Computed values

At the r²SCAN level, Pt2Si (I4/mmm) (at 8 GPa) shows a density of states within about 0.2 eV of the Fermi energy of 0.235 states/eV per atom, an average electron speed at the Fermi level of 11.03 10⁵ m/s, a ħω_p (directional average) of 7.483 eV, an in-plane Drude plasma frequency of 6.254 eV, a ħω_p,c of 9.474 eV and a bulk resistivity × MFP, directional mean of 10.67 10⁻¹⁶ Ω m².
At the r²SCAN level, TaP (P63/mmc) shows a density of states within about 0.2 eV of the Fermi energy of 0.357 states/eV per atom, a ħω_p (directional average) of 3.533 eV, an in-plane Drude plasma frequency of 3.540 eV, a ħω_p,c of 3.518 eV, a bulk resistivity × MFP, directional mean of 18.50 10⁻¹⁶ Ω m² and a ρλ perpendicular to the c-axis of 18.08 10⁻¹⁶ Ω m².
According to optB86b-vdW, an isolated sheet of HfSTe (double layer, interlayer rotation 180°, Te at the Hf top site) has a density of states within about 0.2 eV of the Fermi energy of 0.221 states/eV per atom.
At the r²SCAN level, ScPt (Pm-3m) (on the lattice of ScRu) shows a density of states within about 0.2 eV of the Fermi energy of 0.520 states/eV per atom and an average electron speed at the Fermi level of 8.392 10⁵ m/s.
According to GGA-PBEsol, LuNi2 Laves phase (No. 227) has a density of states within about 0.2 eV of the Fermi energy of 0.622 states/eV per atom, a G_Hill of 60.08 GPa, a Young's modulus (Voigt–Reuss–Hill average) of 158.3 GPa, an elastic stiffness c11 of 203.8 GPa, an elastic stiffness c12 of 115.5 GPa and an elastic stiffness c44 of 73.80 GPa.
According to GGA-PBEsol, the B2 nickel monoaluminide(110) surface (No. 221) (t_film = 8.2 Å) has a density of states within about 0.2 eV of the Fermi energy of 0.509 states/eV per atom.
At the AM05 level, molybdenum monophosphide (No. 187) shows a density of states within about 0.2 eV of the Fermi energy of 0.379 states/eV per atom, an average electron speed at the Fermi level of 6.374 10⁵ m/s, a ħω_p (directional average) of 5.598 eV, an in-plane Drude plasma frequency of 5.291 eV, a ħω_p,c of 6.166 eV and a bulk resistivity × MFP, directional mean of 11.00 10⁻¹⁶ Ω m².
According to r²SCAN, VW3N4 (No. 187) has a density of states within about 0.2 eV of the Fermi energy of 0.426 states/eV per atom, a G_Hill of 203.5 GPa, a Young's modulus (Voigt–Reuss–Hill average) of 518.9 GPa, an elastic stiffness c11 of 681.9 GPa, an elastic stiffness c12 of 191.3 GPa and an elastic stiffness c13 of 239.9 GPa.
At the AM05+SOC level, sodium auride (No. 227) shows a density of states within about 0.2 eV of the Fermi energy of 0.309 states/eV per atom and an average electron speed at the Fermi level of 7.324 10⁵ m/s.
At the GGA-PBEsol level, L21 TiNi2Ga shows a density of states within about 0.2 eV of the Fermi energy of 0.830 states/eV per atom, an average electron speed at the Fermi level of 2.852 10⁵ m/s, a G_Hill of 58.69 GPa, a Young's modulus (Voigt–Reuss–Hill average) of 159.3 GPa, an elastic stiffness c11 of 219.1 GPa and an elastic stiffness c12 of 169.6 GPa.
At the r²SCAN level, B2 AuMg (Pm-3m) shows a density of states within about 0.2 eV of the Fermi energy of 0.263 states/eV per atom, an average electron speed at the Fermi level of 13.67 10⁵ m/s, a ħω_p (directional average) of 8.991 eV and a bulk resistivity × MFP, directional mean of 8.839 10⁻¹⁶ Ω m².
According to GGA-PBEsol, ScC2 (No. 191) has a density of states within about 0.2 eV of the Fermi energy of 0.336 states/eV per atom, an average electron speed at the Fermi level of 6.533 10⁵ m/s, a ħω_p (directional average) of 7.261 eV, an in-plane Drude plasma frequency of 6.902 eV, a ħω_p,c of 7.929 eV and a bulk resistivity × MFP, directional mean of 6.990 10⁻¹⁶ Ω m².